Calculations on SrIn6Sn2 (P-3m1) with r²SCAN yield a nearest-neighbour In–Sn distance of 2.99 Å, a first-neighbor distance r(In–In) of 3.00 Å and a nearest-neighbour Sr–In distance of 3.45 Å.

With r²SCAN, we obtain for Al₅MgSc₂ (Amm2, orthorhombic) a first-neighbor distance r(Al–Al) of 2.81 Å, a nearest-neighbour Mg–Al distance of 2.85 Å and a nearest-neighbour Sc–Al distance of 2.90 Å.

Calculations on Mg₃MnS₄ (P2/c, monoclinic) with r²SCAN yield a nearest-neighbour Mg–S distance of 2.60 Å and a nearest-neighbour Mn–S distance of 2.60 Å.

With r²SCAN, we obtain for HfIrPtZn (I-4m2, tetragonal) a nearest-neighbour Hf–Ir distance of 2.76 Å, a nearest-neighbour Hf–Pt distance of 2.76 Å and a nearest-neighbour Ir–Zn distance of 2.76 Å.

With r²SCAN, we obtain for C₂NaO₆Ru (R-3, rhombohedral) a nearest-neighbour C–O distance of 1.29 Å, a nearest-neighbour Ru–O distance of 2.06 Å and a nearest-neighbour Na–O distance of 2.35 Å.

Calculations on As₂MnRbRu (I-4m2, tetragonal) with r²SCAN yield a nearest-neighbour Mn–As distance of 2.45 Å, a nearest-neighbour Ru–As distance of 2.45 Å and a nearest-neighbour Rb–As distance of 3.55 Å.

With r²SCAN, we obtain for VRhIrZn (Pmm2) a nearest-neighbour V–Ir distance of 2.57 Å, a nearest-neighbour V–Rh distance of 2.59 Å and a nearest-neighbour Rh–Zn distance of 2.60 Å.

With r²SCAN, we obtain for BaCa (P4/nmm, tetragonal) a first-neighbor distance r(Ca–Ca) of 3.81 Å and a nearest-neighbour Ba–Ca distance of 4.17 Å.

With r²SCAN, we obtain for Mn₃Nb₄Ru (Pmmm, orthorhombic) a nearest-neighbour Nb–Mn distance of 2.59 Å and a nearest-neighbour Nb–Ru distance of 2.67 Å.

Calculations on Na8CeO6 (R-3) with r²SCAN yield a nearest-neighbour Na–O distance of 2.26 Å and a nearest-neighbour Ce–O distance of 2.31 Å.

Calculations on C₁₀H₉CdNO₈ (P-1, triclinic) with r²SCAN+rVV10 yield a nearest-neighbour H–O distance of 0.98 Å, a nearest-neighbour H–C distance of 1.08 Å, a nearest-neighbour C–O distance of 1.24 Å, a nearest-neighbour N–C distance of 1.35 Å, a first-neighbor distance r(C–C) of 1.38 Å and a nearest-neighbour Cd–O distance of 2.19 Å.

Calculations on β-technetium trichloride with r²SCAN+rVV10 yield a nearest-neighbour Tc–Cl distance of 2.31 Å.

With r²SCAN+rVV10, we obtain for AuI₅Rb₆ (C2/m, monoclinic) a nearest-neighbour Rb–Au distance of 3.52 Å and a nearest-neighbour Rb–I distance of 3.61 Å.

Calculations on AlAu₃Ba₂Ga₄ (P-4m2, tetragonal) with r²SCAN yield a nearest-neighbour Au–Ga distance of 2.65 Å, a nearest-neighbour Ga–Al distance of 2.69 Å and a nearest-neighbour Ba–Ga distance of 3.47 Å.

With r²SCAN, we obtain for AcCrFO₄ (C2/m, monoclinic) a nearest-neighbour Cr–O distance of 1.61 Å and a nearest-neighbour Ac–F distance of 2.41 Å.

Calculations on Hg3S2F2 (I213) with r²SCAN yield a nearest-neighbour Hg–S distance of 2.40 Å and a nearest-neighbour Hg–F distance of 2.59 Å.